{"formula": "CsHgCo₂Br₈", "sg": "#148", "xc": "r²SCAN+U+rVV10", "distance between the nearest cobalt and bromine atoms [angstrom]": 2.37, "distance between the nearest mercury and bromine atoms [angstrom]": 2.79, "distance between the nearest cesium and bromine atoms [angstrom]": 3.79}
{"formula": "Mo₂Co₃Ir₃", "sg": "#187", "xc": "r2SCAN meta-GGA", "distance between the nearest molybdenum and cobalt atoms [angstrom]": 2.62, "distance between the nearest cobalt and iridium atoms [angstrom]": 2.63, "distance between the nearest molybdenum and iridium atoms [angstrom]": 2.65}
{"formula": "Ba₄RhI₅", "sg": "#12", "xc": "r²SCAN+rVV10", "distance between the nearest barium and rhodium atoms [angstrom]": 3.09, "distance between the nearest barium and iodine atoms [angstrom]": 3.40}
{"formula": "Ta₃VCr₈", "sg": "#156", "xc": "r2SCAN meta-GGA", "minimum Cr–Cr interatomic distance [angstrom]": 2.36, "distance between the nearest tantalum and chromium atoms [angstrom]": 2.77, "distance between the nearest vanadium and chromium atoms [angstrom]": 2.78}
{"formula": "MnFeSn₄", "sg": "#140", "xc": "r2SCAN meta-GGA", "distance between the nearest iron and tin atoms [angstrom]": 2.81, "distance between the nearest manganese and iron atoms [angstrom]": 2.81}
{"formula": "Co₃OF₅", "sg": "#31", "xc": "r²SCAN+U", "distance between the nearest cobalt and oxygen atoms [angstrom]": 1.74, "distance between the nearest cobalt and fluorine atoms [angstrom]": 2.01}
{"formula": "HgSnBi₂", "sg": "#166", "xc": "r²SCAN+rVV10", "distance between the nearest mercury and bismuth atoms [angstrom]": 3.09, "distance between the nearest tin and bismuth atoms [angstrom]": 3.11}
{"formula": "Sc₂InTe₄", "sg": "#63", "xc": "r²SCAN+rVV10", "distance between the nearest scandium and tellurium atoms [angstrom]": 2.89, "distance between the nearest indium and tellurium atoms [angstrom]": 2.98}
{"formula": "BC₉N₂Br₂Cl₅F₂", "sg": "#2", "xc": "r²SCAN+rVV10", "distance between the nearest carbon and nitrogen atoms [angstrom]": 1.34, "distance between the nearest boron and fluorine atoms [angstrom]": 1.38, "minimum C–C interatomic distance [angstrom]": 1.39, "distance between the nearest carbon and chlorine atoms [angstrom]": 1.68, "distance between the nearest carbon and bromine atoms [angstrom]": 1.85}
{"formula": "CuInHfSeS2", "sg": "Cmcm", "xc": "r2SCAN meta-GGA", "distance between the nearest copper and sulfur atoms [angstrom]": 2.27, "distance between the nearest copper and selenium atoms [angstrom]": 2.45, "distance between the nearest hafnium and sulfur atoms [angstrom]": 2.57, "distance between the nearest indium and selenium atoms [angstrom]": 3.21}
{"formula": "C14H10F6N6", "sg": "C2/c", "xc": "r²SCAN+rVV10", "distance between the nearest carbon and hydrogen atoms [angstrom]": 1.08, "distance between the nearest carbon and nitrogen atoms [angstrom]": 1.32, "distance between the nearest carbon and fluorine atoms [angstrom]": 1.34, "minimum N–N interatomic distance [angstrom]": 1.36}
{"formula": "C₁₇H₁₃F₄NOS", "sg": "#2", "xc": "r²SCAN+rVV10", "distance between the nearest carbon and hydrogen atoms [angstrom]": 1.08, "distance between the nearest carbon and oxygen atoms [angstrom]": 1.23, "distance between the nearest carbon and fluorine atoms [angstrom]": 1.34, "distance between the nearest carbon and nitrogen atoms [angstrom]": 1.37, "minimum C–C interatomic distance [angstrom]": 1.38, "distance between the nearest carbon and sulfur atoms [angstrom]": 1.77}
{"formula": "KLiZrCl₆", "sg": "#163", "xc": "r²SCAN+rVV10", "distance between the nearest zirconium and chlorine atoms [angstrom]": 2.48, "distance between the nearest lithium and chlorine atoms [angstrom]": 2.55, "distance between the nearest potassium and chlorine atoms [angstrom]": 3.08}
{"formula": "ScTiRuRh", "sg": "#99", "xc": "r2SCAN meta-GGA", "distance between the nearest titanium and ruthenium atoms [angstrom]": 2.63, "distance between the nearest titanium and rhodium atoms [angstrom]": 2.70, "distance between the nearest scandium and rhodium atoms [angstrom]": 2.77}
{"formula": "Zr₄NiAu", "sg": "#124", "xc": "r2SCAN meta-GGA", "minimum Au–Au interatomic distance [angstrom]": 2.70, "minimum Ni–Ni interatomic distance [angstrom]": 2.70, "distance between the nearest zirconium and nickel atoms [angstrom]": 2.75}
{"formula": "Rb2LaHgF8", "sg": "P-1", "xc": "r2SCAN meta-GGA", "distance between the nearest mercury and fluorine atoms [angstrom]": 2.06, "distance between the nearest lanthanum and fluorine atoms [angstrom]": 2.33, "distance between the nearest rubidium and fluorine atoms [angstrom]": 2.71}